Within MACE-MPA-0 (machine-learned potential), Co2NiSi6 (P-3m1) is found to have a unit-cell volume (Z = 1) of 117.7 Å³.

Within rev-vdW-DF2, ScAu2 intermetallic (I4/mmm) is found to have a unit cell volume (6 atoms) of 109.6 Å³.

BaSr3Zr2Sn2O12 (I4mm) was studied in DFT (r2SCAN), where its volume of the conventional unit cell equals 560.1 Å³, its number of formula units Z equals 2 and its volume per atom equals 14.00 Å³.

Within MACE-MPA-0 (machine-learned potential), ZrSiC2 (P3m1) is found to have a cell volume V of 53.72 Å³, a number of atoms in the cell of 4 and a volume per atom of 13.43 Å³.

LiAgN2O4 (Cm) was studied in PBE+D3(BJ), where its unit cell volume equals 191.4 Å³ and its number of formula units Z equals 2.

Within PET-OMat-S (machine-learned potential), indium aluminum phosphide (In3Al2P5) (R3m) is found to have a conventional cell volume (hexagonal axes) of 722.6 Å³ and a number of formula units Z of 3.

Ta3Se (P4/nmm) was studied in rev-vdW-DF2, where its cell volume (Z = 2) equals 149.6 Å³.

Sc2PN (P4/mmm) was studied in MACE-MPA-0 (machine-learned potential), where its cell volume V equals 61.65 Å³ and its number of atoms in the cell equals 4.

Within PET-OMat-S (machine-learned potential), Zr4Co2FeNiIn2 (Amm2) is found to have a conventional cell volume (Z = 2) of 344.1 Å³.

Within DFT (r2SCAN), K2SrZn2S4 (C2/m) is found to have a unit cell volume of 460.8 Å³ and a number of formula units Z of 2.

Within vdW-DF3-opt2, TiNbNi (Ima2) is found to have a cell volume (12 atoms) of 178.8 Å³.

dimanganese boride (Mn2B) (Fddd) was studied in DFT (r2SCAN), where its cell volume V (48 atoms) equals 411.1 Å³ and its volume per atom equals 8.565 Å³.